DFT-r2SCAN run on Ca2Pt2Ga (No. 71), in the Ca2Pt2Sn lattice finished: min. optical phonon freq. at Γ (imag. as negative) = 67.55 cm^-1, λ_ep = 0.377, mean free path l_e of conduction electrons at 300 K = 8.200 nm
DFT-r2SCAN run on La2Ni3PdGe4 (No. 115) finished: mean Bader basin volume V_Bader of La = 20.6 Å3, mean Bader basin volume V_Bader of Ni = 14.8 Å3, mean Bader basin volume V_Bader of Pd = 19.0 Å3, mean Bader basin volume V_Bader of Ge = 17.9 Å3
r2SCAN shifted to the HSE06 gap run on GdYCu2O2S2 (P4mm) finished: ordinary index n_o at 589 nm (E ⊥ c) = 2.69, n (E ∥ c, λ = 589 nm) = 2.55
r2SCAN+rVV10 run on (10-14) Sc2SbS surface (No. 166) finished: surface energy per unit area = 0.67 J/m2